Calculated properties

* C14H10Cl4 (space group #4): r2SCAN+rVV10 electron mass (along c) 2.6 m_e, electron mass (along b) 6.0 m_e, electron mass (normal to the bc plane) 26 m_e
* AuKS (space group #63): r2SCAN+rVV10 electron mass (along c) 0.24 m_e, electron mass (along a) 0.80 m_e, electron mass (along b) 0.90 m_e
* AgBr6Na5 (space group #12): r2SCAN+rVV10 electron mass (at 3° from [101]) 0.33 m_e, electron mass (across that direction) 0.35 m_e
* C5H3NO3S (space group Pna21): r2SCAN+rVV10 electron mass (along a) 6.8 m_e, electron mass (along b) 9.2 m_e, electron mass (along c) 18 m_e
* Ba5Mo2N7 (space group #2): r2SCAN electron mass (at 17° from [11−1]) 1.0 m_e, electron mass (at 18° from a) 1.2 m_e, electron mass (at 18° from c) 4.5 m_e
* TeSe2O6 (space group P21/c): r2SCAN electron mass (along b) 0.27 m_e, electron mass (at 20° from the normal to the bc plane) 0.39 m_e, electron mass (at 20° from c) 1.2 m_e
* Ba3MgO9Pu2 (space group #164): r2SCAN electron mass (in the ab plane) 20 m_e
* Ag4BaTe3 (space group #123): r2SCAN+rVV10 electron mass (in the ab plane) 0.31 m_e, electron mass (along c) 0.17 m_e
* Ca6SbAs3 (space group Cmc21): r2SCAN+rVV10 electron mass (along a) 0.22 m_e, electron mass (along b) 0.50 m_e, electron mass (along c) 0.66 m_e
* AsBaO3 (space group #1): r2SCAN electron mass (at 18° from [10−1]) 0.74 m_e, electron mass (at 14° from [101]) 1.9 m_e, electron mass (at 13° from the normal to the ac plane) 3.1 m_e
* Cs2Co(CO3)2 (space group C2/m): r2SCAN+U+rVV10 electron mass (along a) 21 m_e
* Ba3PbUS6 (space group R-3c): r2SCAN+rVV10 electron mass (in the ab plane) 28 m_e, electron mass (along c) 27 m_e
* BiK3S6Y2 (space group #12): r2SCAN+rVV10 electron mass (at 15° from the normal to the ab plane) 0.67 m_e, electron mass (along b) 0.80 m_e, electron mass (at 15° from a) 0.88 m_e
* Hf2N2O (space group #1): r2SCAN electron mass (at 6° from the normal to the bc plane) 0.37 m_e, electron mass (at 3° from b) 0.69 m_e, electron mass (at 7° from the normal to the ab plane) 1.1 m_e
* SrAc2H8 (space group Immm): r2SCAN electron mass (along a) 0.74 m_e, electron mass (along c) 0.81 m_e, electron mass (along b) 1.2 m_e
* K2Y2SnS6 (space group C2/m): r2SCAN+rVV10 electron mass (along a) 0.50 m_e, electron mass (along b) 0.50 m_e, electron mass (normal to the ab plane) 8.7 m_e
* TlAlVF6 (space group Imma): r2SCAN+U electron mass (along a) 0.94 m_e, electron mass (along c) 2.5 m_e, electron mass (along b) 2.6 m_e
* Na2NiSSe (space group #36): r2SCAN electron mass (along a) 0.35 m_e, electron mass (along c) 2.0 m_e, electron mass (along b) 6.9 m_e
* CrCuFeO4 (space group #91): r2SCAN+U electron mass (in the ab plane) 1.1 m_e, electron mass (along c) 3.4 m_e
* O6Ta2Zn (space group #60): r2SCAN electron mass (along a) 0.95 m_e, electron mass (along c) 3.6 m_e
* C10H12N2O6SZn (space group #15): r2SCAN+rVV10 electron mass (along c) 14 m_e
* Cs2F5Tl3 (space group #12): r2SCAN electron mass (along b) 0.33 m_e, electron mass (at 2° from the normal to the ab plane) 0.90 m_e, electron mass (at 2° from a) 1.3 m_e
* Ba2GeHLi (space group #11): r2SCAN+rVV10 electron mass (at 15° from the normal to the ab plane) 0.31 m_e, electron mass (along b) 0.72 m_e, electron mass (at 15° from a) 5.2 m_e
* BaAg2SiSe4 (space group I-42m): r2SCAN+rVV10 electron mass (in the ab plane) 0.16 m_e, electron mass (along c) 0.28 m_e